TaZn2Ga (P4/mmm) / DFT (r2SCAN) / modulus of rigidity (G) 90 GPa / tensile modulus 225 GPa
KTlFe2Br8 (P-1) / hybrid DFT (HSE06) / calculated energy band gap 2.95 eV
Hf6Nb2VIn3 (Cmmm) / DFT (PBEsol) / frequency of the lowest Γ-point optical mode (negative values denote imaginary frequencies) 47.72 1/cm
Pbca HfO2(011) with a Pnnm NiSb2(010) overlayer / r2SCAN+rVV10 (remark: this method failed a lab check: work of separation) / ideal work of separation 0.70 J m⁻²
BiRhS (P213), at 600 K / DFT (r2SCAN) / phonon frequency at which cumulative κ_lat reaches 50% of the total 48 1/cm / phonon frequency at which cumulative κ_lat reaches 90% of the total 67 1/cm
GdTiSbO6 (P312) / DFT (r2SCAN) / Sb 5s orbital occupancy per atom 0.7 / band center ε_5s − E_VBM of occupied Sb states -7.23 eV / Sb 5p orbital occupancy per atom 1.0 / band center ε_5p − E_VBM of occupied Sb states -4.22 eV / O 2p orbital occupancy per atom 5.0 / band center ε_2p − E_VBM of occupied O states -1.91 eV
manganese tris(metaphosphate) (MnP3O9) (Pccn) / r2SCAN+U (remark: has imaginary modes) / largest imaginary phonon frequency -21 1/cm / phonon cutoff frequency 1332 1/cm
BaAuBi (P-6m2) / r2SCAN+rVV10, with independent particles / film k at 365 nm 2.27 / film n at 365 nm 2.66
Ca3As2P (P-62m) / r2SCAN + SOC / valence-band spin-splitting energy 0.00 meV / spin splitting ΔCB 0.00 meV
I4/mmm Mn2Au(001) contact on Pmn21 Ag3AsS4(110) / r2SCAN+rVV10 with HSE06 band edges (remark: this method failed a lab check: a barrier's change between two metals on one substrate) / n-type barrier height 0.956 eV / p-type barrier height 0.633 eV
FePt2Ag (P4/mmm) / DFT (r2SCAN) / average volume per atom 15.1 Å3/atom
Pd2CuAu3 (Cmmm) / DFT (r2SCAN) / resistivity–mean free path product along the worst axis 13.7 ×10⁻¹⁶ Ω m²